[HSE06] Ba2Cu4SnSb3 (P-4m2), neutral Sb vacancy (5-fold site), 30-atom cell, from the pure elements (remark: doubtful: it includes the strain energy of another functional's geometry): defect formation enthalpy ΔHf = 2.88 eV
[r²SCAN+rVV10 with HSE06 band edges] Hf2TeS6 (C2/m), Te vacancy, in the growth that favours it most: formation energy in the -4 charge state with the Fermi level at the valence band maximum = 5.64 eV
[r²SCAN] TiZrGe2Sb2 (P4mm, tetragonal): electron occupation of the 4p subshell per germanium atom = 2.8, occupied Ge 4p band centre relative to EF = -3.24 eV, electron occupation of the 5s subshell per antimony atom = 1.6, occupied Sb 5s band centre relative to EF = -9.25 eV, electron occupation of the 5p subshell per antimony atom = 3.4, occupied Sb 5p band centre relative to EF = -2.82 eV
[rev-vdW-DF2] GaCuPt (P63/mmc, hexagonal): theoretical band gap Eg = 0.00 eV
[r²SCAN+rVV10] PbZrO3(001) covered by Pb2ZrTiO6(110) [perovskite (100)]: work per unit area to separate the interface into two free surfaces = 2.33 J/m², shortest nearest-neighbour distance across the interface = 1.98 Å, interface dipole potential step ΔV = 0.197 eV
[r²SCAN] BaLi2S2 (I4/mmm, tetragonal): electric field gradient Vzz at Li = -0.008 ×10²¹ V/m², asymmetry parameter of the electric field gradient at Li = 0.00, Li quadrupolar coupling constant CQ (absolute value) = 0.0082 MHz, highest NQR transition frequency for Li = 0.0041 MHz, electric field gradient Vzz at Ba = -0.78 ×10²¹ V/m², asymmetry parameter of the electric field gradient at Ba = 0.00
[r²SCAN+rVV10 shifted to the HSE06 gap] Sr6Te3Se2S (C2/m): theoretical offset of the absorption onset above the band gap = 0.66 eV, E_onset (direct absorption, α = 10/μm) = 3.44 eV, direct contribution to the absorption coefficient at 589 nm = 0.00 per μm, ideal PCE at 0.5 μm absorber thickness (direct transitions only) = 2.5 %
[r²SCAN] FeYBC (P4/nmm, tetragonal): imaginary part of the interband dielectric function at 0.5 eV = 31, imaginary part of the interband dielectric function at 0.75 eV = 19, imaginary part of the interband dielectric function at 1 eV = 18, imaginary part of the interband dielectric function at 1.25 eV = 16, imaginary part of the interband dielectric function at 1.5 eV = 13, imaginary part of the interband dielectric function at 2 eV = 15
[r²SCAN+rVV10] Al3Sc(111)/antifluorite-structured Na2O(111): interfacial distance = 2.55 Å
[r²SCAN] In2AuCu (Amm2, orthorhombic): mean Bader charge on copper atoms = -0.19 e, mean Bader charge on gold atoms = -0.92 e, mean Bader charge on indium atoms = 0.55 e
[r²SCAN+rVV10] Hg2MgCl6 (P-1, triclinic): conduction-band effective mass = 0.52 m0
[r²SCAN+rVV10] RuSrGe (P4/nmm, tetragonal): mass density = 6.36 g/cc, decomposition energy ΔEd (compound minus competing phases) = 2 meV per atom, cohesion energy = 4.75 eV atom⁻¹, DOS(EF) = 0.24 per eV per atom
[r²SCAN] InRhHf2 (P4/mmm, tetragonal): ρλ figure of merit along the worst transport axis = 15.8 ×10⁻¹⁶ Ω m²
[r²SCAN+U] CeIn2GaI6 (R3): effective density of states in the valence band at 300 K = 2.4e+19 cm^-3, valence-band separation Ev1 − Ev2 within the VBM spin channel = 0.17 eV, absolute energy difference between the majority- and minority-spin VBMs = 0.01 eV
[r²SCAN] Ga2Au2Ag5 (C2/m, monoclinic): Ag–Ga nearest-neighbor distance = 2.62 Å, Au–Ga nearest-neighbor distance = 2.66 Å, distance between nearest silver atoms = 2.79 Å
[GGA-PBEsol] VTiCdO4 (Cm, monoclinic): density of electronic states g(E) within roughly 0.2 eV on either side of the Fermi level = 0.418 states/eV per atom, spin polarization near the Fermi level = 49.26 %, maximum site-projected spin moment = 1.826 μB
[HSE06] PdNiCl6 (P-31c, trigonal): max. abs. magnetic moment per Ni atom (within atomic spheres) = 1.68 μB
[r²SCAN] NpAg2Tl2S4 (C2/m, monoclinic): effective mass of holes in the b direction = 0.59 m0, effective hole mass along a direction 3° from the a axis = 1.6 m0, hole mass 3° off the ab-plane normal = 7.9 m0
[r²SCAN] AlRuY2 (P4/mmm, tetragonal): reflectance at 450 nm = 51 %, reflectance at 550 nm = 49 %, reflectance at 633 nm = 53 %, reflectance at 650 nm = 54 %
[r²SCAN] SrCu(SeO3)2 (C2/c): average volume of strontium atoms by Bader partitioning = 17.4 Å^3, average volume of copper atoms by Bader partitioning = 11.1 Å^3, average volume of selenium atoms by Bader partitioning = 15.1 Å^3, average volume of oxygen atoms by Bader partitioning = 15.8 Å^3
[HSE06] GdLaSn2O7 (Fd-3m), random alloy: theoretical band gap Eg = 4.47 eV
[r²SCAN+rVV10] La4Te2S3 (Cmce, orthorhombic): reflectance at 450 nm = 29 %, reflectance at 550 nm = 24 %, reflectance at 633 nm = 19 %, reflectance at 650 nm = 18 %
[r²SCAN] SnCuLa2O6 (P21/m, monoclinic): Cu spin moment magnitude (with SOC) = 0.53 μB
[r²SCAN+rVV10 with HSE06 band edges] GeS(100)/Al5C3N(0001) heterointerface: VBO (GeS − Al5C3N) = -0.155 eV, CBO (GeS − Al5C3N) = -0.768 eV